First-principles data

## tetragonal intermetallic Ag₄NiZn₃ (P4/mmm)
PBEsol results
unit cell volume (Z = 1): 117.5 Å³

## monoclinic Nb₂Ta₂Hf₄SiGe₃ (C2)
HSE06 results
unit-cell volume: 434.7 Å³
number of formula units Z: 2

## monoclinic SbTe₅ (P2/m)
r²SCAN+D4 results
unit cell volume (6 atoms): 190.6 Å³
volume per atom: 31.76 Å³

## hexagonal TlZr₃N₂ (thallium zirconium nitride) (P6₃/mmc)
r2SCAN results
volume of the conventional unit cell (Z = 2): 188.8 Å³

## monoclinic RbPd₃As₂ (rubidium palladium arsenide) (C2/m)
r²SCAN+rVV10 results
unit cell volume: 500.9 Å³
number of formula units Z: 4

## tetragonal GaLi₂BO₄ (I-4)
r2SCAN results
cell volume V (Z = 2): 142.1 Å³

## monoclinic Y₅Mo₂O₁₂ (yttrium molybdenum oxide) (C2/m)
r2SCAN results
volume of the unit cell (38 atoms): 500.1 Å³
volume per atom: 13.16 Å³

## monoclinic TaNbSe₅ (tantalum niobium selenide) (Pm)
MACE-MPA-0 (machine-learned potential) results
volume of the conventional unit cell: 197.8 Å³
number of atoms in the cell: 7

## Sr2CuWSe6 (Fm-3m)
RPBE results
unit-cell volume: 1046 Å³
number of atoms in the cell: 40

## Ca2LaInSeS3 (Pm)
MACE-MPA-0+D3(BJ) (machine-learned potential) results
volume of the conventional unit cell: 200.4 Å³
number of formula units Z: 1

## tetragonal CaTi₂S₄ (calcium titanium sulfide) (I4₁/amd)
PET-OMat-S (machine-learned potential) results
cell volume V: 556.0 Å³
number of formula units Z: 4
volume per atom: 19.86 Å³

## SiBAsO6 (P21)
r²SCAN+rVV10 results
unit cell volume (Z = 4): 429.8 Å³